| crystal | space group | case | functional | remark | result |
|---|---|---|---|---|---|
| AgInO8W2 | P2/c | antisite Ag on the In sublattice | r2SCAN with HSE06 band edges | further charges may be stable | zero phonon line (electron capture at charge -1) 2.27 eV; relaxation energy (electron capture at charge -1) 0.56 eV; mean phonon energy (electron capture at charge -1) 65 meV; lower bound on the Huang Rhys factor (electron capture at charge -1) 8.6; classical barrier to nonradiative capture (electron capture at charge -1) 1.30 eV; emission peak if radiative (electron capture at charge -1) 1.71 eV |
| Ta0.7Si0.3O2.35–4H-SiC interface | - | - | r2SCAN with hybrid band edges | a learned potential made the glass; this method failed a lab check: barrier for electrons | electron barrier 0.565 eV |
| Al4S7Sr | C2/c | [010] axis strained uniaxially by -1% | DFT-PBEsol | - | volume 24 Å³/atom |
| N4PaPu2Y | P2/m | - | DFT-r2SCAN | - | nearest neighbours (Pa–N) 2.35 Å; nearest neighbours (Y–N) 2.43 Å; nearest neighbours (Pu–N) 2.52 Å |
| AuPd3 | I4/mmm | - | DFT-r2SCAN | - | resistivity from phonons at 300 K (in the basal plane) 10.77 μΩ cm; resistivity from phonons at 300 K (along c) 15.84 μΩ cm; electron-phonon coupling constant λ 0.297; electrons' mean free path at 300 K 11.97 nm |
| Al3Zn7 | C2/m | - | DFT-r2SCAN | - | elastic constant (C44) 6.9 GPa; elastic constant (C55) 50.9 GPa; elastic constant (C66) 6.1 GPa; elastic constant (C15) -18.0 GPa; elastic constant (C25) 1.0 GPa; elastic constant (C35) 18.2 GPa |
| O9Si3SnSr | P-6c2 | O vacancy defect, Wyckoff position 6k (0.42, 0.29, 0.25) | r2SCAN with HSE06 band edges | further charges may be stable | emission width at 300 K (hole capture at charge +1) 0.90 eV |
| AlGa2LaPt | Imm2 | - | DFT-r2SCAN | - | electrons per atom (filled shells, Ga 4s) 1.1; band centre from the Fermi level (filled shells, Ga 4s) -6.49 eV; electrons per atom (filled shells, Ga 4p) 2.1; band centre from the Fermi level (filled shells, Ga 4p) -3.00 eV; electrons per atom (filled shells, Al 3p) 2.0; band centre from the Fermi level (filled shells, Al 3p) -3.35 eV |
| F8Pb2Rh | P-1 | - | r2SCAN shifted to the HSE06 gap | - | refractive index at long wavelengths 1.83; electronic permittivity 3.35; refractive index at 589 nm 1.78; birefringence at long wavelengths 0.124; birefringence at 589 nm 0.310; onset of direct absorption at 1 per μm 1.87 eV |
| Ga2Pd2Sc | Pmmn | - | DFT-r2SCAN | - | permittivity at 633 nm (ε1) -4.7; permittivity at 633 nm (ε2) 15 |
| Co2Fe | I4/mmm | - | DFT-r2SCAN | - | largest atomic moment 2.99 μB; magnetisation 2.26 T; size of the spin polarisation at Fermi level 58 %; lead of parallel spins over the best other order 239 meV per magnetic atom |
| AgS4SbSn | Imma | - | DFT-r2SCAN | - | nearest neighbours (Ag–S) 2.53 Å; nearest neighbours (Sn–S) 2.54 Å; nearest neighbours (Sb–S) 2.74 Å |